DFT results

- BaNi2Si (space group R-3m): DFT-r2SCAN cell volume V (hexagonal axes, Z = 3) 235.9 Å³
- CdZnSeTe (space group P3m1, #156): Stillinger-Weber (force field) cell volume V 111.3 Å³, number of atoms in the cell 4, volume per atom 27.84 Å³
- TaMoN2 (space group Imm2, #44): optB88-vdW cell volume V 85.07 Å³, number of formula units Z 2
- VSi3C4 (space group P3m1, #156): MACE-MPA-0 (machine-learned potential) cell volume V 172.3 Å³, number of formula units Z 2
- ZrTi3V8N4 (space group I4mm): PET-OMat-S (machine-learned potential) cell volume V 390.1 Å³, number of formula units Z 2
- ScMn2 (space group Fd-3m, #227): DFT-HSE06 (remark: doubtful: the cell isn't fully relaxed) cell volume V (Z = 8) 356.3 Å³
- Ti2TaSn (space group P4_2/mmc, #131): DFT-PBEsol cell volume V 141.3 Å³, number of formula units Z 2
- FrSi(P2O7)F (space group P2_1, #4): DFT-r2SCAN cell volume V 358.3 Å³, number of formula units Z 2